Crystal & Space group & System & Functional & Remark & Result \\
\hline
Sr$_6$SnO$_8$ & Fm$\bar{3}$m, no. 225 & Sr self-interstitial, optimal growth conditions for forming the defect & r²SCAN with HSE06 band edges & further charges may be stable & E$_{form}$ at the VBM (q = +2) -5.24 eV; E$_{form}$ at the VBM (q = +1) -1.42 eV; E$_{form}$ at the VBM (q = 0) 2.51 eV \\
Bi$_2$Mg$_4$O$_9$ & P$\bar{3}$c1, no. 165 & Cl at the O position, Wyckoff position 12g (0.03, 0.37, 0.92), in equilibrium with the host's decomposition products & r²SCAN with HSE06 band edges & further charges may be stable & E$_{form}$ at the VBM (q = +1) 0.93 eV \\
Sr$_6$Y$_2$Ga$_4$O$_{15}$ & C2, no. 5 & O vacancy, Wyckoff 4c, x = 0.07, y = 0.64, z = 0.69, in the chemical potential limit that most favors the defect & r²SCAN with HSE06 band edges & further charges may be stable; From another starting structure this defect rearranged the whole cell, so a lower form exists, its energies are upper limits, and its levels may be wrong & E$_{form}$ at the VBM (q = +1) -2.49 eV; E$_{form}$ at the VBM (q = 0) 0.53 eV \\
Y$_3$CuGeSe$_7$ & P6$_3$, no. 173 & Sb at the Ge position, optimal growth conditions for forming the defect & r²SCAN with HSE06 band edges & - & E$_{form}$ at the VBM (q = +1) 0.36 eV; E$_{form}$ at the VBM (q = 0) 1.52 eV; E$_{form}$ at the VBM (q = -1) 2.89 eV \\
defect chalcopyrite zinc aluminum selenide & - & antisite Se on the Al sublattice, 2b lattice site, (x, y, z) = (0, 0, 0.5), growth limit where this defect forms most easily & r²SCAN with HSE06 band edges & further charges may be stable & E$_{form}$ at the VBM (q = +1) 0.62 eV; E$_{form}$ at the VBM (q = 0) 1.77 eV; E$_{form}$ at the VBM (q = -1) 3.54 eV; E$_{form}$ at the VBM (q = -2) 6.23 eV; E$_{form}$ at the VBM (q = -3) 9.09 eV \\
BaAgScS$_3$ & Pnma, no. 62 & Eu at the Ag position, optimal growth conditions for forming the defect & r²SCAN with HSE06 band edges & further charges may be stable & E$_{form}$ at the VBM (q = +1) 2.02 eV \\
BaGa2Se4 & Cccm & N on Se's site, site 8l at 0.24 0.91 0, in the growth that favours it most & r²SCAN+rVV10 with HSE06 band edges & - & E$_{form}$ at the VBM (q = +1) 3.00 eV; E$_{form}$ at the VBM (q = 0) 3.10 eV; E$_{form}$ at the VBM (q = -1) 3.99 eV \\
YBiO$_3$ & R3c, no. 161 & H in an interstitial position, optimal growth conditions for forming the defect & r²SCAN with HSE06 band edges & further charges may be stable & E$_{form}$ at the VBM (q = +1) -1.53 eV; E$_{form}$ at the VBM (q = -1) 4.37 eV \\
Ag$_2$InAlO$_4$ & P$\bar{3}$m1, no. 164 & antisite In on the Ag sublattice, host decomposition products as atomic reservoirs & r²SCAN with HSE06 band edges & further charges may be stable & E$_{form}$ at the VBM (q = +2) 1.06 eV; E$_{form}$ at the VBM (q = +1) 2.01 eV; E$_{form}$ at the VBM (q = 0) 3.35 eV \\
In2(CN2)3 & R-3c & S on N's site, in equilibrium with the phases into which the crystal would decompose & r²SCAN with HSE06 band edges & further charges may be stable & E$_{form}$ at the VBM (q = +1) 0.36 eV; E$_{form}$ at the VBM (q = -1) 6.12 eV \\
Ag2SnSe2S & Cmc21 & N on Se's site, in the growth that favours it most & r²SCAN+rVV10 with HSE06 band edges & further charges may be stable & E$_{form}$ at the VBM (q = 0) 3.68 eV; E$_{form}$ at the VBM (q = -1) 4.22 eV \\
spinel Sn3N4 & Fd-3m & P on N's site, in equilibrium with the phases into which the crystal would decompose & r²SCAN with HSE06 band edges & further charges may be stable & E$_{form}$ at the VBM (q = +4) -0.12 eV; E$_{form}$ at the VBM (q = +1) 3.00 eV; E$_{form}$ at the VBM (q = 0) 3.96 eV \\